{"formula": "zinc-blende GaSb", "sg": "F-43m", "xc": "DFT (LDA)", "unit cell volume [Å³]": 220.8, "number of formula units Z": 4}
{"formula": "InF3", "sg": "Pm-3m", "xc": "DFT (LDA)", "unit cell volume [Å³]": 69.61, "number of formula units Z": 1}
{"formula": "Er4V4Al7 intermetallic", "sg": "I4/mmm", "xc": "DFT-PBE", "volume of the unit cell [Å³]": 1177, "number of atoms in the cell": 60}
{"formula": "Hf3SnO8", "sg": "P-43m", "xc": "PET-OMAD-S+D3(BJ) (machine-learned potential)", "volume of the conventional unit cell (Z = 1) [Å³]": 129.0, "volume per atom [Å³]": 10.75}